compound, symmetry, functional, result
Zr3Ru, P4/mmm, r2SCAN, unit cell volume (4 atoms) 80.52 Å³; volume per atom 20.13 Å³
Zr₄N₃H, Pm3̄m, r2SCAN, conventional cell volume 96.40 Å³; number of formula units Z 1
SrPdTe, I41md, PBEsol, volume of the unit cell (12 atoms) 316.2 Å³
argyrodite-type Li₆PS₅Cl, -, LAK, volume of the conventional unit cell (Z = 4) 1069 Å³
In5Bi2, C2/m, r2SCAN, unit cell volume (28 atoms) 828.8 Å³
Hf₃Rh, Pm3̄n, r2SCAN, unit cell volume (8 atoms) 153.5 Å³
MgZn₂O₃, C2, PBE, unit cell volume 295.4 Å³; number of formula units Z 4
SrWO₄ (strontium tungsten oxide), R3̄m, PBEsol, conventional cell volume (hexagonal axes) 215.4 Å³; number of formula units Z 3; volume per atom 11.97 Å³
Cu₂SiS₂Se, Imm2, HSE06, conventional cell volume (Z = 2) 227.1 Å³; volume per atom 18.92 Å³
MgIn₂N, P6₃/mmc, PBEsol, cell volume (Z = 2) 144.8 Å³
TaMo3C4, Pm-3m, rVV10, cell volume 86.68 Å³; number of atoms in the cell 8
YAg₂P₂, I4/mmm, vdW-DF, cell volume 201.9 Å³; number of atoms in the cell 10
pre-perovskite lead(II) titanate, I4/m, HSE06, conventional cell volume 591.6 Å³; number of formula units Z 8
CuAlCOCl₄, P1̄, LDA, conventional cell volume (16 atoms) 337.0 Å³; volume per atom 21.06 Å³
HgCd₂S₂Se, I4mm, PBEsol, unit cell volume 250.6 Å³; number of formula units Z 2
VW, I4₁/amd, PBEsol, cell volume V 230.4 Å³; number of formula units Z 8; volume per atom 14.40 Å³
Rb₂PdPtO₄, Amm2, SevenNet-0 (machine-learned potential), volume of the conventional unit cell 361.1 Å³; number of formula units Z 2
SnGeS₃, P2₁/c, rVV10, unit cell volume (Z = 4) 503.3 Å³
CrB₃O₆, Ibam, PBE, conventional cell volume 332.8 Å³; number of atoms in the cell 40
Zr₃CoGe₂, Pnma, r2SCAN, unit-cell volume 440.6 Å³; number of atoms in the cell 24; volume per atom 18.36 Å³
Na₅(HPO₄)(PO₄), Pmn2₁, r2SCAN, conventional cell volume (Z = 2) 423.0 Å³
SmLu₂Pd₂, R3̄, r2SCAN, volume of the conventional unit cell (hexagonal axes) 1058 Å³; number of atoms in the cell 45
In₃Al₃N₂As₄, P3m1, PET-OMat-S (machine-learned potential), conventional cell volume 259.8 Å³; number of formula units Z 1
Cr3(BO3)2, C2/m, r2SCAN+U, unit cell volume 269.7 Å³; number of formula units Z 2
YAsS, P4/nmm, r2SCAN, volume of the conventional unit cell 124.0 Å³; number of formula units Z 2
ScOI (scandium oxyiodide), P4/nmm, r2SCAN+rVV10, unit cell volume 124.9 Å³; number of atoms in the cell 6
CaNiIn2, Cmcm, PBEsol, conventional cell volume (16 atoms) 331.5 Å³; volume per atom 20.72 Å³
BaAl₂S₄ (barium aluminum sulfide), I422, PBEsol+SOC, cell volume V 345.8 Å³; number of formula units Z 2
Na2Sm2Ti3O10, I4/mmm, r2SCAN, unit cell volume 410.4 Å³; number of formula units Z 2
LaAuSb2, P4/nmm, r2SCAN, volume of the conventional unit cell (Z = 2) 212.1 Å³
A15 Mo₃Ga, Pm3̄n, HSE06, unit-cell volume 119.0 Å³; number of formula units Z 2
TaSiC₂, P6₃mc, PBEsol, volume of the conventional unit cell (8 atoms) 97.38 Å³